DFT results

Within DFT (r2SCAN), the Co$_2$SrGeN(110) surface (Cmcm) is found to have an E$_{vac}$ − E$_F$ of 2.4 eV.
Within DFT (r2SCAN), the La$_5$B$_2$N$_6$(310) surface (C2/m) is found to have an E$_{vac}$ − E$_F$ of 2.1 eV.